First-principles data

Calculations on tetragonal Sc<sub>4</sub>Ir<sub>8</sub>GaAl<sub>2</sub>Sn (P4/mmm, No. 123) with PBEsol yield a unit-cell volume (Z = 1) of 242.6 Å³. Calculations on Au3Ag4Cu2In3 (P3m1) with PBEsol yield a unit-cell volume of 207.9 Å³ and a number of formula units Z of 1. Calculations on tetragonal GdTeCl (P4/nmm, No. 129) with SevenNet-l3i5 (machine-learned potential) yield a conventional cell volume (Z = 2) of 159.0 Å³ and a volume per atom of 26.51 Å³. With r2SCAN, we obtain for orthorhombic Y<sub>20</sub>Si<sub>11</sub>Sb (Amm2, No. 38) a volume of the unit cell of 1600 Å³ and a number of formula units Z of 2. Calculations on orthorhombic K<sub>2</sub>SnO<sub>2</sub> (P2<sub>1</sub>2<sub>1</sub>2<sub>1</sub>, No. 19) with HSE06 yield a unit cell volume of 444.6 Å³ and a number of formula units Z of 4. Calculations on cubic TaMo<sub>3</sub>C<sub>4</sub> (Pm-3m, No. 221) with SevenNet-0 (machine-learned potential) yield a unit cell volume (8 atoms) of 85.62 Å³. Calculations on trigonal MoSeTe (P-3m1, No. 164) with r²SCAN+D3(BJ) yield a cell volume (6 atoms) of 137.2 Å³ and a volume per atom of 22.87 Å³. Calculations on cubic ordered Si<sub>0.125</sub>Ge<sub>0.875</sub> (P-43m, No. 215) with PBE yield a unit cell volume of 187.7 Å³ and a number of atoms in the cell of 8. With PBEsol, we obtain for trigonal BaMgHg<sub>2</sub>Al<sub>2</sub> (P-3m1, No. 164) a unit cell volume of 145.6 Å³ and a number of formula units Z of 1. With PBE, we obtain for tetragonal U<sub>2</sub>OsC<sub>2</sub> (I4/mmm, No. 139) a conventional cell volume (10 atoms) of 149.1 Å³. With r²SCAN+rVV10, we obtain for Cs4Cu3AuTe14Se2 (P1) a cell volume (Z = 1) of 829.2 Å³. Calculations on Y2ScAu (Imm2) with PET-OMAD-S (machine-learned potential) yield a unit cell volume of 197.2 Å³, a number of formula units Z of 2 and a volume per atom of 24.64 Å³. With LDA, we obtain for α-germanium(IV) nitride a conventional cell volume (Z = 4) of 345.8 Å³ and a volume per atom of 12.35 Å³. With MACE-MPA-0 (machine-learned potential), we obtain for Nb3Co4Zn (R-3m) a unit cell volume (hexagonal axes, 24 atoms) of 335.1 Å³. With PBE, we obtain for zinc-blende ZnS (F-43m) a volume of the conventional unit cell of 161.0 Å³, a number of formula units Z of 4 and a volume per atom of 20.12 Å³. Calculations on Cu2InGaSe4 (I-42m) with PBEsol+D3(BJ) yield a volume of the unit cell of 354.6 Å³, a number of atoms in the cell of 16 and a volume per atom of 22.16 Å³. Calculations on Hf2ZrSiC4 (P3m1) with PET-OMat-S (machine-learned potential) yield a unit cell volume (8 atoms) of 118.1 Å³ and a volume per atom of 14.76 Å³. Calculations on NbWCN (P3m1) with PBEsol yield a unit cell volume of 84.67 Å³ and a number of atoms in the cell of 8. Calculations on tetragonal ZrNiGe (P4/nmm, No. 129) with PET-OMat-S (machine-learned potential) yield a unit cell volume (Z = 2) of 96.11 Å³. Calculations on tetragonal La<sub>2</sub>Pt<sub>4</sub>AlSi<sub>3</sub> (P-4m2, No. 115) with r2SCAN yield a unit cell volume (Z = 1) of 185.4 Å³ and a volume per atom of 18.54 Å³. With r2SCAN, we obtain for monoclinic AgHg(SO<sub>4</sub>)<sub>2</sub> (C2/m, No. 12) a cell volume V (Z = 2) of 320.9 Å³. With MACE-MPA-0 (machine-learned potential), we obtain for hexagonal NaO (sodium peroxide) (P6<sub>3</sub>/mmc, No. 194) a cell volume of 71.76 Å³ and a number of atoms in the cell of 4. With r2SCAN, we obtain for tetragonal Ba<sub>2</sub>SrCaTe<sub>4</sub> (I4/mmm, No. 139) a cell volume of 639.2 Å³ and a number of formula units Z of 2. Calculations on rhombohedral BaPd<sub>2</sub>Zn (R-3m, No. 166) with HSE06 yield a volume of the conventional unit cell (hexagonal axes) of 285.3 Å³ and a number of atoms in the cell of 12. With Hartree-Fock, we obtain for CsRb3Se2 (P-4m2) a unit cell volume of 303.5 Å³ and a number of formula units Z of 1. With PBE, we obtain for trigonal AuCoAs<sub>2</sub> (P-3m1, No. 164) a unit cell volume (4 atoms) of 68.22 Å³. With PET-OMat-S (machine-learned potential), we obtain for orthorhombic Cu<sub>2</sub>SiS<sub>3</sub> (Imm2, No. 44) a unit-cell volume (Z = 2) of 213.9 Å³. Calculations on tetragonal V<sub>2</sub>CrRh<sub>9</sub> (P4/mmm, No. 123) with MACE-MPA-0 (machine-learned potential) yield a conventional cell volume of 167.1 Å³ and a number of atoms in the cell of 12. With PET-OMat-S (machine-learned potential), we obtain for Pd2Si (P-62m) a conventional cell volume (9 atoms) of 129.7 Å³ and a volume per atom of 14.41 Å³. Calculations on tetragonal molybdenum monoboride with LDA yield a unit-cell volume of 159.8 Å³, a number of formula units Z of 8 and a volume per atom of 9.990 Å³. Calculations on cubic ordered AlSb<sub>0.75</sub>P<sub>0.25</sub> (P-43m, No. 215) with PBEsol yield a unit cell volume of 214.8 Å³ and a number of atoms in the cell of 8. With r²SCAN+SOC, we obtain for orthorhombic NbV<sub>2</sub>Si<sub>6</sub> (C222, No. 21) a cell volume (18 atoms) of 238.4 Å³.